Computed values

1. LiScSb (space group P4/nmm): r2SCAN+rVV10 ρ 4.64 g/cm3, ΔE vs. competing phases 25 meV per atom, cohesive energy of the solid 3.74 eV per atom, DOS at E$_F$ 0.45 per eV per atom
2. AgLaOTe (space group P4/nmm): r2SCAN ρ 7.24 g/cm3, ΔE vs. competing phases -9 meV per atom, cohesive energy of the solid 5.09 eV per atom
3. ordered Mg$_{0.5}$Zn$_{0.5}$MoO$_4$ (space group P2): HSE06 ρ 5.187 g/cm3, mean nearest-neighbour distance 1.843 Å, average distance from Zn to its 6 nearest neighbors 2.129 Å, average distance from Mg to its 6 nearest neighbors 2.108 Å
4. intermetallic AgGa$_2$ (space group P4/mmm): r2SCAN+rVV10 ρ 7.76 g/cm3, ΔE vs. competing phases 53 meV per atom, cohesive energy of the solid 3.04 eV per atom, DOS at E$_F$ 0.30 per eV per atom
5. Ti3MoN5 (space group P-6m2): r2SCAN ρ 5.43 g/cm3, cohesive energy of the solid 6.05 eV per atom, DOS at E$_F$ 0.35 per eV per atom
6. Ag2ZnFeO4 (space group P2/m): r2SCAN+U ρ 6.78 g/cm3
7. dicalcium manganate (space group I4/mmm): r2SCAN (remark: not the ground state) ρ 4.102 g/cm3, mean nearest-neighbour distance 1.988 Å, lattice constant a 3.701 Å, unit-cell parameter c 11.77 Å, mean Mn-site bond distance (CN = 6) 1.871 Å [lab value: density = 4.067 g/cm³ (K2NiF4 type, powder, 298 K, from measured lattice constants, X-ray density), a = 3.67, c = 12.08 Å (K2MgF4 type)]
8. lanthanum magnesium rhodium boride La$_2$Mg$_2$Rh$_4$B (space group I4/mmm): r2SCAN (remark: elastically unstable) ρ 7.68 g/cm3
9. rubidium lanthanum neptunium oxide Rb$_4$LaNp$_3$O$_{12}$ (space group C2/m): r2SCAN+U ρ 6.90 g/cm3
10. Zn3W3O8 (space group R3m): r2SCAN ρ 9.36 g/cm3, ΔE vs. competing phases 76 meV per atom, cohesive energy of the solid 5.42 eV per atom
11. zinc manganese oxide ZnMn$_2$O$_6$ (space group P-31m): r2SCAN+U ρ 5.13 g/cm3
12. thallium indium selenide Tl$_3$In$_5$Se$_8$ (space group P422): r2SCAN ρ 6.57 g/cm3, ΔE vs. competing phases 29 meV per atom, cohesive energy of the solid 3.05 eV per atom